Simulation summary

monoclinic KTl₂TaO₄ (potassium thallium tantalum oxide) (Cm, No. 8); HSE06; lowest zone-center optical phonon frequency (negative if imaginary) 26.79 1/cm
monoclinic InAlTe₃ (indium aluminum telluride) (Cc, No. 9); r²SCAN+rVV10 and r²SCAN; C11 52.2 GPa; C12 16.6 GPa; C13 9.9 GPa; C22 44.0 GPa; C23 13.3 GPa; C33 63.0 GPa
orthorhombic Zr-Co compound Zr₃Co (Cmcm, No. 63); r²SCAN; ΔH_f -0.14 eV atom⁻¹
hexagonal Ca₁₀Pt₇Si₃ (calcium platinum silicide) (P6₃/mcm, No. 193), (101̄1) surface plane, terminated by half a plane of Pt, with Si, Ca, CaPt, Ca, Ca, Ca, Pt, PtSi, Pt, Ca, Ca, Ca, CaPt, Ca, Si, 2 Pt and Si beneath; r²SCAN; outward relaxation of surface Pt atoms relative to the slab center -0.42 Å
NiPd5Se (P4/mmm), u: 4.9, double counting: fixed, bands: r2scan, kelvin: 600; r²SCAN+DMFT at 600 K with U = 4.9 eV and a fixed double counting, paramagnetic; band gap of the paramagnetic state from DMFT 0.0 eV; largest dynamically screened local magnetic moment along a single axis in the paramagnetic phase (DMFT) 0.75 μ_B; largest equal-time local moment ⟨m_z²⟩^(1/2) from dynamical mean-field theory (DMFT) 1.08 μ_B
monoclinic InAlS₂ (indium aluminum sulfide) (C2/m, No. 12); r²SCAN+rVV10; electron effective mass at 12° from the a axis 0.14 m0; electron mass parallel to the b-axis 0.39 m0; effective mass of electrons at an angle of 12° to the normal of the ab plane 1.9 m0
Sr2BN2F (Pnma), N vacancy, site 4c at 0.32 0.25 0.73, in the growth that favours it most; r²SCAN with HSE06 band edges (remark: further charges may be stable); formation energy with the Fermi level at midgap 0.00 eV
orthorhombic HfSi(001) on top of SiO₂(100) (P4₁2₁2); r²SCAN+rVV10; shortest interatomic distance across the interface 1.93 Å
rhombohedral Sc₃AlO₆ (scandium aluminum oxide) (R3̄, No. 148); an optimally tuned hybrid; calculated VBM–CBM gap 7.28 eV
GdAlO3 (Pm-3m); r²SCAN; ratio of bulk modulus to shear modulus 1.45; longitudinal sound velocity 7.49 km s⁻¹; v_t 4.49 km s⁻¹; Debye sound velocity v_D 4.97 km s⁻¹; Debye characteristic temperature 683 K; minimum lattice thermal conductivity 2.0 W/(m·K) [experiment: GdAlO3 (perovskite structure, Pnma): longitudinal speed of sound = 6.75 km/s (polycrystal), transverse speed of sound = 4.01 km/s (polycrystal)]
C14 Laves phase Ru₂Tm; r²SCAN; ΔH_f -0.40 eV atom⁻¹
K2CuAs (Cmcm), electrons; HSE06+SOC; maximum PF/τ at 300 K with a Seebeck coefficient of at least 100 μV/K in magnitude 4.5 ×10¹⁰ W/(m K² s); maximum PF/τ at 600 K with a Seebeck coefficient of at least 100 μV/K in magnitude 16 ×10¹⁰ W/(m K² s); maximum PF/τ at 900 K with a Seebeck coefficient of at least 100 μV/K in magnitude 33 ×10¹⁰ W/(m K² s)
orthorhombic Cs₂PdSe₂ (cesium palladium selenide) (Immm, No. 71); r²SCAN; lowest zone-center optical phonon frequency (negative if imaginary) 41.63 1/cm; mean clamped-ion dielectric constant 5.800; directionally averaged long-wavelength refractive index 2.408
tetragonal Mo-Ag compound MoAg₄ (I4/m, No. 87); LDA (remark: doubtful: the run may have ended in a false, metastable or unconverged electronic or spin state); total magnetic moment per atom 0.00 μ_B/atom
hexagonal Ge₂Nb₃SiTi₃ (P6̄2m, No. 189); r²SCAN; shear modulus μ 89.9 GPa; Young's modulus 230 GPa; Poisson ratio (ν) 0.28; crystallographic density D_x 6.77 g cm⁻³; bulk modulus 172 GPa; elastic anisotropy index Aᵁ 0.12
triclinic Ga₂Se₂Te₂Zn (P1, No. 1); r²SCAN+rVV10; cell volume per atom 26.9 Å³/atom
cubic LuS(100) on top of orthorhombic InVO₄(010), coincidence cell 2; r²SCAN+rVV10; shortest interatomic distance across the interface 2.05 Å; potential step due to the interface dipole -4.06 eV
orthorhombic Sr₃Mg₄Si₄ (strontium magnesium silicide) (Immm, No. 71); r²SCAN; principal EFG component V_zz at the Mg site -0.51 ×10²¹ V/m²; Mg quadrupolar asymmetry parameter η_Q 0.81; absolute value of eQV_zz/h at the magnesium nucleus 2.44 MHz; highest pure quadrupole resonance frequency of magnesium 0.666 MHz
monoclinic KSr₂AcS₄ (potassium strontium actinium sulfide) (P2/m, No. 10); r²SCAN+rVV10; electron effective mass along [101] 0.36 m0; electron mass parallel to the b-axis 0.36 m0; electron effective mass along [101̄] 2.8 m0
Ti3SnC (C2/m), Ta substituting for Ti (site 2 of 2), 1 in 18; r²SCAN; cell length a 8.344 Å; length of lattice vector b 8.359 Å; lattice parameter c 4.365 Å; average of the 2 shortest interatomic distances from the doping site 2.150 Å; relative change in mean atomic volume 0.517 %
Nb3SeI3Cl4 (P3m1); r²SCAN+rVV10; electron effective mass m* 2.50 m0
cubic MgAg(110) on top of GaSe(0001) (P6₃/mmc); r²SCAN+rVV10; shortest interatomic distance across the interface 2.84 Å; potential step due to the interface dipole 0.31 eV
Sr2Cu2Sn (C2/c); r²SCAN; resistivity–mean free path product along the worst axis 114 ×10⁻¹⁶ Ω m²
tetragonal RaMg₂H₆ (radium magnesium hydride) (P4/mmm, No. 123); r²SCAN; ΔH_f -0.35 eV atom⁻¹